DFT results

IGZO [#10], W_{In} defect, alloy in an ordered configuration by PBE0 (remark: W_In(+3) may not be converged) -> transition level above valence band (+3/+2) 2.41 eV